Computed values

Within DFT (PBEsol), Hf2TiVN4 (11-20) (R-3m) (4.6 Å thick film) is found to have a work function φ of 3.48 eV.
Within DFT (PBEsol), TiVO4 (001) (C2/m) (6.2 Å thick film) is found to have a work function φ of 5.45 eV.
Within DFT (r2SCAN), the (211) surface of CoP3 (Im-3) (ending in P over half a plane of Co and P) is found to have a work function φ of 4.97 eV.
Within r2SCAN+rVV10, Ca5Bi3O (101) (I4/mcm) (terminated by a half layer of Ca over Bi) is found to have a work function φ of 2.75 eV.
ordered AgTe1.5S0.5 (13-2) (Cc) (terminated by TeS2 over Ag4Te5) was studied in r2SCAN+rVV10, where its work function φ equals 5.20 eV.
SrPdCuAl (10-14) (R3m) (terminated by Cu over SrAl) was studied in DFT (r2SCAN), where its work function φ equals 3.33 eV.
The (010) surface of Eu3NbO6 (P21/c) (ending in O over O and EuO) was studied in DFT (r2SCAN), where its work function φ equals 3.12 eV.
Within DFT (PBEsol), MgHfPt2Sb2 (110) (I-42d) (8.9 Å thick film) is found to have a work function φ of 4.21 eV.
Within DFT (r2SCAN), Pd4Ge (001) (Cmmm) (terminated by a half layer of Pd over Pd2Ge) is found to have a work function φ of 4.50 eV.
Within DFT (r2SCAN), YAu4 (001) (C2/m) (9.4 Å thick film) is found to have a work function φ of 4.78 eV.
Within hybrid DFT (HSE06), the (110) surface of Ag4SnSb (P4/mmm) (10.5 Å film) is found to have a work function φ of 4.39 eV.
Within DFT (r2SCAN), TiV2C2 (001) (Immm) is found to have a work function φ of 2.64 eV.